DFT results

Formula  Space group  Case  Functional  Remark  Result
tetragonal LaIr₂SnP  P4/nmm  -  r²SCAN  -  Re(ε) at 633 nm 9.7; Im(ε) at 633 nm 17
(Al₀.₆₂₅As₀.₃₇₅)₂O₃  R-3c  configurationally random alloy  r²SCAN  The cell didn't keep the structure that is given, since its atoms moved up to 2.1 Å from their sites, so its values are those of a distorted form; The semilocal gap was 0.09 eV narrower at other k-points than at the end members' valleys, so the gap is too wide by about that  volume 11.9 Å^3/atom
tetragonal Ti₅Ru₄Zn  P4/mmm  -  r²SCAN  -  ħω_p 2.68 eV; Fermi velocity vF (rms) 4.24 ×10⁵ m/s; bulk resistivity × electron mean free path 32.6 ×10⁻¹⁶ Ω m²; ωp,min 1.96 eV; maximum plasma frequency 2.98 eV; ρλ along the most favorable axis 28.8 ×10⁻¹⁶ Ω m²
chalcopyrite MgSiAs2  I-42d  -  r2SCAN+rVV10  -  shear modulus μ 32 GPa; elastic modulus (E) 82 GPa
monoclinic Cs₂Rb₂AuI₂Cl  P2/m  -  r²SCAN  -  average distance between Rb and its 6 nearest neighbours 3.650 Å; average distance between Cs and its 6 nearest neighbours 3.651 Å
tetragonal SrRu₂Ga₂  I4/mmm  -  HSE  -  theoretical energy band gap 0.00 eV
monoclinic Sc₂Co₂Ga₃  C2/m  -  r²SCAN  -  net magnetization 0.00 μB/atom
Au2CuSn3  Cmcm  -  LDA  doubtful: it includes the strain energy of another functional's geometry  formation energy from the elements -0.05 eV per atom